Computed values

rock-salt HfN (space group Fm-3m) was studied in DFT-PBE, where its unit cell volume equals 92.55 Å³, its number of formula units Z equals 4 and its volume per atom equals 11.57 Å³.

Within PET-OMat-S (machine-learned potential), lead hafnium zirconium oxide (Pb2Hf2ZrO8) (space group C2/m) is found to have a unit cell volume (Z = 2) of 423.3 Å³.

Within DFT-HSE06, lanthanum lutetium gallium oxide (LaLuGa2O6) (space group R32) is found to have a unit cell volume (hexagonal axes, 30 atoms) of 338.5 Å³.

Within DFT-r2SCAN, the La-Ta-Fe compound LaTa2Fe3 (space group P4/mmm) is found to have a unit cell volume (6 atoms) of 99.60 Å³.

AgSbS16F6 (space group C2/c) was studied in r2SCAN+rVV10, where its unit cell volume (Z = 4) equals 2033 Å³.

Within DFT-PBE, the Ni-Cu-Sn compound NiCuSn2 (space group P3m1) is found to have a unit cell volume (12 atoms) of 219.9 Å³ and a volume per atom of 18.32 Å³.

CsRbLi2SnO4 (space group P-1) was studied in MACE-MPA-0+D3(BJ) (machine-learned potential), where its unit cell volume (Z = 2) equals 310.6 Å³ and its volume per atom equals 17.25 Å³.

Within DFT-r2SCAN, rhodium cadmium germanide (Rh2CdGe) (space group P4/mmm) is found to have a unit cell volume (Z = 1) of 60.32 Å³.

Ba2Al4Si3Ge (space group P-4m2) was studied in DFT-PBEsol, where its unit cell volume (10 atoms) equals 215.8 Å³.

zinc-blende boron monophosphide (space group F-43m) was studied in SevenNet-l3i5 (machine-learned potential), where its unit cell volume equals 93.90 Å³ and its number of atoms in the cell equals 8.

Within optB86b-vdW, Po2Te (space group P3112) is found to have a unit cell volume of 322.1 Å³, a number of atoms in the cell of 9 and a volume per atom of 35.79 Å³.

hafnium monosilicide (space group Fm-3m) was studied in PET-OMAD-S (machine-learned potential), where its unit cell volume (8 atoms) equals 148.3 Å³.

Sr3WN3 (space group P63/m) was studied in DFT-r2SCAN, where its unit cell volume (14 atoms) equals 291.6 Å³.

the Sr-Pt-Cu compound SrPt3Cu2 (space group P6/mmm) was studied in HSE12s+SOC, where its unit cell volume (Z = 1) equals 105.2 Å³.

NaLi2NbSi4O12 (space group C2) was studied in DFT-r2SCAN, where its unit cell volume (Z = 2) equals 454.0 Å³ and its volume per atom equals 11.35 Å³.

Within DFT-PBEsol, silver indium gallium antimonide (Ag4InGa3Sb4) (space group Pm) is found to have a unit cell volume of 255.6 Å³, a number of atoms in the cell of 12 and a volume per atom of 21.30 Å³.

Within DFT-PBEsol, ScTi2Ru3 (space group P-3m1) is found to have a unit cell volume (Z = 1) of 87.91 Å³.

Pb2CdSnSe4 (space group P2/m) was studied in rVV10, where its unit cell volume equals 227.4 Å³, its number of atoms in the cell equals 8 and its volume per atom equals 28.42 Å³.

K5Au9 (space group R3m) was studied in DFT-r2SCAN, where its unit cell volume (hexagonal axes) equals 1020 Å³ and its number of atoms in the cell equals 42.

tin titanium telluride (Sn2TiTe6) (space group P-3m1) was studied in r2SCAN+rVV10+SOC, where its unit cell volume (9 atoms) equals 279.1 Å³ and its volume per atom equals 31.01 Å³.

Na2Ba (space group P63/mmc) was studied in DFT (LDA), where its unit cell volume equals 481.8 Å³, its number of formula units Z equals 4 and its volume per atom equals 40.15 Å³.

Within DFT-PBEsol, Cd8S2Te5Se (space group P1) is found to have a unit cell volume of 492.3 Å³ and a number of formula units Z of 1.

cesium thorium tin sulfide (Cs2ThSnS4) (space group P2/m) was studied in SevenNet-0 (machine-learned potential), where its unit cell volume (8 atoms) equals 260.3 Å³ and its volume per atom equals 32.54 Å³.

Within r2SCAN+rVV10, Y5SiTe4 (space group C2/m) is found to have a unit cell volume (20 atoms) of 565.8 Å³.